LaMoN₂ in P4/mmm, No. 123 was studied in PBEsol, where its directionally averaged resistivity–mean free path product equals 11.93 10⁻¹⁶ Ω m², its in-plane ρ0 × λ (⊥ c) equals 9.225 10⁻¹⁶ Ω m², its bulk resistivity × MFP, c direction equals 28.75 10⁻¹⁶ Ω m², its ν (Hill average) equals 0.243, its polycrystalline P-wave velocity equals 6.775 km/s and its transverse acoustic velocity vT in polycrystalline form equals 3.945 km/s.